Calculations on orthorhombic Sr$_5$(BO$_3$)$_3$Cl (C222$_1$, orthorhombic) with r²SCAN yield a static dielectric constant ε$_0$ of 10.
Calculations on the Rb$_2$S$_5$(001) [P2$_1$2$_1$2$_1$]/Y$_2$SiO$_5$(10$\bar{1}$) [C2/c] interface with r2SCAN+rVV10 with HSE06 band edges yield a barrier height for holes going from Rb$_2$S$_5$ to Y$_2$SiO$_5$ of 2.24 eV and a barrier height for electrons going from Y$_2$SiO$_5$ to Rb$_2$S$_5$ of -1.56 eV.
With r²SCAN, we obtain for tetragonal Ag$_2$CuIn (I$\bar{4}$m2, tetragonal) a shortest Ag–Ag bond length of 2.85 angstrom, a nearest-neighbour Ag–Cu distance of 2.85 angstrom and a nearest-neighbour Ag–In distance of 2.85 angstrom.
With r²SCAN, we obtain for orthorhombic PrAgAs$_2$ (Pnma, orthorhombic) a number of electrons in occupied 5d states per Pr atom of 2.1, a number of electrons in occupied 4d states per Ag atom of 9.8, a DOS-weighted average of E − E$_F$ over occupied Ag 4d states of -4.70 eV, a number of electrons in occupied 4s states per As atom of 1.6, a DOS-weighted average of E − E$_F$ over occupied As 4s states of -10.70 eV and a number of electrons in occupied 4p states per As atom of 3.7.
Calculations on CuRuF7 (Imma) with r²SCAN yield a magnetic moment of 0.0 μ_B/atom.
With GGA-PBEsol, we obtain for rhombohedral Mg$_2$Pb$_3$S$_3$Se$_2$ (R3m, rhombohedral) a hole effective mass (harmonic mean over directions) of 0.231 m0.
With r2SCAN+rVV10 with HSE06 band edges, we obtain for R-3c Al2O3(01-12) on P3221 SiO2(01-11) a barrier height for holes going from Al$_2$O$_3$ to SiO$_2$ of 0.62 eV and a barrier height for electrons going from SiO$_2$ to Al$_2$O$_3$ of 0.95 eV.
Calculations on orthorhombic In$_8$GaBi$_2$ (Immm, orthorhombic) with r²SCAN yield an ε$_2$ at 0.5 eV excluding the intraband (Drude) term of 185, an ε$_2$ at 0.75 eV excluding the intraband (Drude) term of 111, an ε$_2$ at 1 eV excluding the intraband (Drude) term of 83, an ε$_2$ at 1.25 eV excluding the intraband (Drude) term of 70, an ε$_2$ at 1.5 eV excluding the intraband (Drude) term of 50 and an ε$_2$ at 2 eV excluding the intraband (Drude) term of 22.